First-principles data

r2SCAN + SOC predicts that electrons in the conduction band of Ca2Zn2As3 [No. 12] (remark: The undoped crystal's own electrons and holes change the coefficient by 10 μV/K or more up to 10¹⁸ per cm³ at 600 K and up to 10¹⁹ at 900 K, and the second set's often at heavier doping and lower temperature too. Those values, of which some even have their sign reversed, hang on the gap, and on giving electrons and holes the same relaxation time. r2SCAN usually makes a gap too narrow. HSE06 gives these bands a gap of 0.80 eV) has a Seebeck coefficient at 300 K (doping 1e+18 per cm³) of -440 μV/K, a Seebeck coefficient at 300 K (doping 1e+19 per cm³) of -253 μV/K, a Seebeck coefficient at 300 K (doping 1e+20 per cm³) of -106 μV/K and a Seebeck coefficient at 300 K (doping 1e+21 per cm³) of -14 μV/K.
r2SCAN + SOC predicts that electrons in the conduction band of LaTiAsO2 [No. 63] (remark: The undoped crystal's own electrons and holes change the coefficient by 10 μV/K or more up to 10¹⁹ per cm³ at 300 K, up to 10²⁰ at 600 K and up to 10²⁰ at 900 K, and the second set's often at heavier doping and lower temperature too. Those values hang on the overlap, and on giving electrons and holes the same relaxation time. r2SCAN can close a real gap. HSE06 gives these bands a gap of 0.04 eV) has a Seebeck coefficient at 300 K (doping 1e+18 per cm³) of -34 μV/K, a Seebeck coefficient at 300 K (doping 1e+19 per cm³) of -56 μV/K, a Seebeck coefficient at 300 K (doping 1e+20 per cm³) of -97 μV/K and a Seebeck coefficient at 300 K (doping 1e+21 per cm³) of -22 μV/K.
HSE06 + SOC predicts that holes in C12H12Br2CdN2O2 [P-1] (remark: The holes are so heavy that they may hop rather than move in bands, which the calculation assumes) has a Seebeck coefficient at 300 K (doping 1e+18 per cm³) of 700 μV/K, a Seebeck coefficient at 300 K (doping 1e+19 per cm³) of 502 μV/K, a Seebeck coefficient at 300 K (doping 1e+20 per cm³) of 304 μV/K and a Seebeck coefficient at 300 K (doping 1e+21 per cm³) of 113 μV/K.
HSE06 + SOC gives electrons in BaNb2O6 [Pbam] a Seebeck coefficient at 300 K (doping 1e+18 per cm³) of -562 μV/K, a Seebeck coefficient at 300 K (doping 1e+19 per cm³) of -365 μV/K, a Seebeck coefficient at 300 K (doping 1e+20 per cm³) of -183 μV/K and a Seebeck coefficient at 300 K (doping 1e+21 per cm³) of -75 μV/K.
HSE06 + SOC gives electrons in Cd2SnSiP4 [I-4] a Seebeck coefficient at 300 K (doping 1e+18 per cm³) of -258 μV/K, a Seebeck coefficient at 300 K (doping 1e+19 per cm³) of -109 μV/K, a Seebeck coefficient at 300 K (doping 1e+20 per cm³) of -76 μV/K and a Seebeck coefficient at 300 K (doping 1e+21 per cm³) of -41 μV/K.
r2SCAN + SOC gives electrons in Li2O [Pnma] a Seebeck coefficient at 300 K (doping 1e+18 per cm³) of -465 μV/K, a Seebeck coefficient at 300 K (doping 1e+19 per cm³) of -271 μV/K, a Seebeck coefficient at 300 K (doping 1e+20 per cm³) of -104 μV/K and a Seebeck coefficient at 300 K (doping 1e+21 per cm³) of -26 μV/K.
HSE06 + SOC gives electrons in the conduction band of NbOBr3 [No. 113] (remark: The electrons are so heavy that they may hop rather than move in bands, which the calculation assumes) a Seebeck coefficient at 300 K (doping 1e+18 per cm³) of -665 μV/K, a Seebeck coefficient at 300 K (doping 1e+19 per cm³) of -467 μV/K, a Seebeck coefficient at 300 K (doping 1e+20 per cm³) of -270 μV/K and a Seebeck coefficient at 300 K (doping 1e+21 per cm³) of -95 μV/K.
HSE06 + SOC predicts that electrons in AsPO5 [C2/c] has a Seebeck coefficient at 300 K (doping 1e+18 per cm³) of -458 μV/K, a Seebeck coefficient at 300 K (doping 1e+19 per cm³) of -264 μV/K, a Seebeck coefficient at 300 K (doping 1e+20 per cm³) of -101 μV/K and a Seebeck coefficient at 300 K (doping 1e+21 per cm³) of -28 μV/K.